* Rb2Cu7Te2S4 (space group Cmm2): DFT-r2SCAN magnetic moment 0.00 μB per formula unit
* NiIn2S4 (space group C2/m): HSE12 total magnetic moment per formula unit 0.00 μB
* Ru3As4Te2 (space group P2_1/c): r²SCAN+rVV10 net magnetic moment per formula unit 0.00 μB
* LuNiGe3 (space group Cmmm): DFT-r2SCAN net moment 0.00 μB per formula unit
* NiSnO3 (space group R3c): r²SCAN50 (remark: not the ground state) net moment 2.0 μB per formula unit
* Cs2CoGaO4 (space group C2): r²SCAN+U magnetic moment 0.00 μB per formula unit
* FeGeSi (space group Ima2): DFT-PBEsol (remark: another spin order may be lower) net moment 1.0 μB/formula unit
* Pd11Au2Hg2InSb2 (space group Cmmm): DFT-r2SCAN net magnetic moment 0.00 μB per formula unit
* Co4MnFe3 (space group Im-3m): PBEsol+SOC magnetic moment 18.18 μB per formula unit
* BeMnPCl (space group Cm): DFT (LDA) net moment per formula unit 0.00 μB
* ZrMoGa3 (space group Pc): DFT-PBEsol total magnetic moment per formula unit 0.00 μB
* CsAlTeSe (space group Immm): DFT-r2SCAN magnetic moment 0.00 μB/formula unit
* Mo3C2 (space group R-3c): DFT-r2SCAN total magnetic moment per formula unit 0.00 μB
* YBiO2Se (space group I4mm): DFT-r2SCAN net magnetic moment per formula unit 0.00 μB
* Mn2Pd3S6 (space group R-3m): DFT-r2SCAN total spin moment 8.00 μB/formula unit
* GdPbBi (space group I41/amd): PBE+U net moment 0.00 μB per formula unit
* YZrCo2 (space group Amm2): DFT-PBEsol magnetic moment per formula unit 0.00 μB
* TlTaO4 (space group P2/c): DFT-r2SCAN magnetic moment per formula unit 0.00 μB
* Mn2PtNi9 (space group P-3m1): DFT-PBEsol (remark: another spin order may be lower) total spin moment per formula unit 11.76 μB
* Lu4Hf3N4S6 (space group Pm): DFT-HSE06 total spin moment 0.00 μB/formula unit
* CaSnAs (space group P4/nmm): DFT-PBEsol total spin moment 0.00 μB per formula unit
* Ti4VN (space group Cmc2_1): DFT-r2SCAN net magnetic moment 1.10 μB per formula unit
* Zr4RhH12 (space group Im-3m): DFT-r2SCAN total spin moment 0.00 μB per formula unit
* ScGaS3 (space group P3c1): r²SCAN+rVV10 total magnetic moment 0.00 μB per formula unit